DFT results

Bi3Sb (Pmm2) / r²SCAN+rVV10 / real part ε_1 of the complex permittivity for 633 nm light -19 / optical dielectric constant (imaginary part, 633 nm) 46
Mn4Co3Po (P4mm) / DFT-r2SCAN (remark: the magnetic order is undecided) / largest atomic magnetic moment 3.62 μ_B / magnetic polarization J 0.00 T / absolute DOS spin polarization at E_F 0.00 % / FM stabilisation energy against the most favourable competing order -77.4 meV per magnetic atom
YMn2Ge2 (Fmmm) / DFT (LDA) / density of states within about 0.4 eV of the Fermi energy 0.678 states/eV per atom / spin polarisation near the Fermi level -5.69 % / maximum atom-resolved spin moment 1.832 μ_B [expt.: YMn2Ge2 (phase not stated): ordered moment = 1.8 μB (for Mn, 80 K, approximate, common to the compound series, neutron diffraction)]
orthorhombic Cu2O5Ru2 (Pmmn) / DFT-r2SCAN / formation energy per atom -0.85 eV atom⁻¹
orthorhombic CuHf2N (Cmcm) / DFT-r2SCAN / shear modulus G 86.3 GPa / Young's modulus (Y) 223 GPa / Poisson's ratio σ 0.29 / density 12.6 g/cm³ / bulk modulus B 180 GPa / universal anisotropy index A^U 1.2
tetragonal Bi2NiO6 (P42/mnm), at 600 K / r²SCAN+U / κ_lat 4.9 W/m·K / lattice contribution to thermal conductivity in the isotopically pure limit 5.0 W/m·K / lattice thermal conductivity at a grain size of 100 nm 3.7 W/m·K / thermal diffusivity of the lattice 1.6 mm²/s / constant-volume volumetric heat capacity ρc_v 3.08 MJ/(m³ K) / heat-capacity-weighted anharmonic linewidth-to-frequency ratio in percent 3.3
W2Ti2S7Se (P3m1), -1.5% biaxial strain in the (0001) plane / rVV10 (remark: without LO-TO splitting) / highest Γ-point phonon frequency 405 cm^-1
monoclinic Cu2S3Si (Cc) / DFT-r2SCAN / Cu root mean square displacement (1D RMSD) at 298 K 0.120 Å / Si root mean square displacement (1D RMSD) at 298 K 0.083 Å / S root mean square displacement (1D RMSD) at 298 K 0.089 Å
Cs3O4F (I4/mmm) / HSEsol / min. optical phonon freq. at Γ (imag. as negative) 26.98 cm^-1
tetragonal Co4Ni3 (I4/mmm) / MACE-MPA-0 (machine-learned potential) / volume 10.9 Å^3/atom
orthorhombic B2BaO6Zn2 (P212121) / DFT-r2SCAN / s11(0 K) 8.24 1/TPa / s22(0 K) 34.3 1/TPa / s33(0 K) 21.1 1/TPa / s12(0 K) -4.30 1/TPa / s13(0 K) -1.25 1/TPa / s23(0 K) -19.2 1/TPa
rhombohedral CrSe6V3 (R3) / DFT-r2SCAN / magnetic moment 0.90 μB/atom